With r²SCAN, we obtain for BaSrPd2Tl4 (Amm2) an E$_{hull}$ of 3 meV/atom, a crystal binding energy relative to isolated atoms of 3.04 eV per atom, a density of states at the Fermi energy of 0.48 per eV per atom, a band value of the electronic specific heat coefficient of 8.96 mJ/(mol K²), a D$_{calc}$ of 9.71 g/cm3 and a formation energy with SOC of -0.526 eV per atom.
With PBEsol+DMFT, we obtain for Zr3Ti3Ga2P (P-62m) a coefficient of the T-linear term in the electronic heat capacity of 15.399 mJ/(mol K²).
With r²SCAN, we obtain for Rb$_{2}$CuCr$_{4}$O$_{14}$·2H$_{2}$O (P$\bar{1}$, triclinic) a heat capacity at constant volume (50 K) of 135 J/(mol K), a heat capacity at constant volume (100 K) of 240 J/(mol K), a heat capacity at constant volume (200 K) of 370 J/(mol K), a heat capacity at constant volume (298 K) of 448 J/(mol K), a heat capacity at constant volume (600 K) of 564 J/(mol K) and a heat capacity at constant volume (1000 K) of 613 J/(mol K).
With PET-OMAD-S (machine-learned potential), we obtain for Sc3 Se1 (Cmcm, orthorhombic) a min. optical phonon freq. at Γ (imag. as negative) of 94.39 cm-1, a coefficient of linear expansion at 300 K averaged over the three principal axes of 12.19 ×10⁻⁶ K⁻¹, a thermodynamic Grüneisen parameter γ$_{th}$ at 300 K of 1.271, a constant-pressure heat capacity at 300 K of 95.48 J/(mol K) and an entropy at 298.15 K of 129.64 J/(mol K).
With r²SCAN+U, harmonic, we obtain for O5 Ta1 V1 (P2$_{1}$/c, monoclinic) (element: V) a ratio of upper to lower edge of the lowest phonon band gap (r2SCAN+U, 1 if no gap) of 1.42, a phonon zero-point energy E$_{ZP}$ from r2SCAN with a Hubbard U correction of 72.0 meV/atom, a lattice vibrational entropy at 298 K from r²SCAN+U harmonic phonons of 144.2 J/(mol K), a phonon band centre of V (r2SCAN with a Hubbard U correction) of 442 cm-1, an average V force constant from r2SCAN with a Hubbard U correction of 789 N/m and a square root of the one-axis MSD of vanadium atoms at 0 K calculated with r²SCAN+U of 0.036 Å.
With r²SCAN+U+rVV10, we obtain for RbAg2MoBr8 (P-1) an E$_{hull}$ of 71 meV/atom, a density of states at the Fermi energy of 0.44 per eV per atom, a band value of the electronic specific heat coefficient of 12.6 mJ/(mol K²) and a D$_{calc}$ of 4.96 g/cm3.
Calculations on Ga3 La1 Ni2 (Cmcm, orthorhombic) with r²SCAN yield an E$_{hull}$ of 0.0 meV/atom, a crystal binding energy relative to isolated atoms of 4.24 eV per atom, a density of states at the Fermi energy of 0.46 per eV per atom, a band value of the electronic specific heat coefficient of 6.48 mJ/(mol K²) and a D$_{calc}$ of 7.74 g/cm3.
Calculations on O8 Ru4 Ti1 (C2/m, monoclinic) with PBEsol+DMFT yield a coefficient of the T-linear term in the electronic heat capacity of 25.55 mJ/(mol K²).
Calculations on Br4 Mn1 Rb2 (I4/mmm, tetragonal) with r²SCAN+U+rVV10 yield a heat capacity at constant volume (50 K) of 109.2 J/(mol K), a heat capacity at constant volume (100 K) of 149.8 J/(mol K), a heat capacity at constant volume (200 K) of 167.3 J/(mol K), a heat capacity at constant volume (298 K) of 171.5 J/(mol K), a heat capacity at constant volume (600 K) of 173.6 J/(mol K) and a heat capacity at constant volume (1000 K) of 174.3 J/(mol K).
Calculations on S1 Sb3 Y5 (P6$_{3}$/mcm, hexagonal) with r²SCAN+rVV10 yield an E$_{hull}$ of 0.0 meV/atom, a crystal binding energy relative to isolated atoms of 5.18 eV per atom, a density of states at the Fermi energy of 0.56 per eV per atom, a band value of the electronic specific heat coefficient of 11.79 mJ/(mol K²), a D$_{calc}$ of 6.18 g/cm3 and a formation energy with SOC of -1.490 eV per atom.
Calculations on Al$_{28.6}$Si$_{9.5}$O$_{61.9}$ glass with r²SCAN+rVV10 (remark: a learned potential made the glass) yield a S$_{vib}$ at T = 300 K of 1.58 k_B per atom and a zero-point energy of 94.9 meV/atom.
With PBEsol+DMFT, we obtain for Hf3VN4 (Pmm2) a coefficient of the T-linear term in the electronic heat capacity of 12.696 mJ/(mol K²).